According to r2SCAN, CaHfN2 (P4/nmm, tetragonal) has a density of 6.52 g/cm³, an energy above competing phases of 202 meV/atom and a cohesive energy of 6.12 eV/atom.
According to r2SCAN, BaBr2Cl4 (P2/m, monoclinic) has a density of 3.13 g/cm³ and a cohesive energy of 2.68 eV/atom.
According to r2SCAN, LiTiIrSn (F-43m, cubic) has a density of 9.83 g/cm³, an energy above competing phases of -84 meV/atom and a cohesive energy of 4.92 eV/atom.
According to r²SCAN+U, KBaCo2O5 (Cm, monoclinic) has a density of 4.38 g/cm³ and an energy above competing phases of 96 meV/atom.
According to optB86b-vdW, tetragonal BiOCl (P4/nmm) has a density of 7.68 g/cm³. In the lab, BiOCl (P4/nmm) shows a density of 7.72 g/cm³ (tetragonal, 298 K).
According to r2SCAN, ZnAl2S4 (P21) has a density of 2.78 g/cm³, an energy above competing phases of 58 meV/atom and a cohesive energy of 4.07 eV/atom. In experiments on ZnAl2S4 (wurtzite, P63mc), the density is 2.65 g/cm³ (direct experimental density, not x-ray).
According to PBEsol, LiScIrGe (F-43m, cubic) has a density of 8.90 g/cm³ and a states at Fermi level of 0.70 per eV per atom.
According to r²SCAN+rVV10, YCr2NbS6 (R-3, rhombohedral) has a density of 3.91 g/cm³, an energy above competing phases of 139 meV/atom and a cohesive energy of 5.06 eV/atom.
At the PBE level, Sr2AlPaO6 (I4/m, tetragonal) shows a density of 6.46 g/cm³, an energy above competing phases of 3 meV/atom and a cohesive energy of 6.42 eV/atom.
According to r²SCAN+U, Mn4NCl5 (C2/c, monoclinic) has a density of 3.47 g/cm³ and an energy above competing phases of 124 meV/atom.
According to r²SCAN+rVV10, KI2Cl (P2/m) has a density of 3.42 g/cm³ and a cohesive energy of 2.37 eV/atom.
According to r2SCAN, Ba2ScOsO6 (Fm-3m, cubic) has a density of 7.41 g/cm³, an energy above competing phases of -124 meV/atom and a cohesive energy of 6.12 eV/atom.